Simulation summary

Formula, Symmetry, Method, Result
hexagonal BaCl2, -, r2SCAN+D3(BJ)-ATM, volume of the conventional unit cell (9 atoms) 261.3 Å³
Sr3AsIBr2, P4/mmm, LDA, unit cell volume 239.2 Å³; number of formula units Z 1
ScTe2, P-3m1, vdW-DF3-opt2, unit cell volume 87.69 Å³; number of formula units Z 1
Cs2VBr2Cl4, I4/mmm, r2SCAN+U+rVV10, unit cell volume 543.4 Å³; number of formula units Z 2